Calculated properties

Formula & Symmetry & Functional & Unit cell volume [Å³] & Number of formula units Z \\
\hline
Ga1 Te1 Zr6 & No. 139 & DFT (r2SCAN) & 346.4 & 2 \\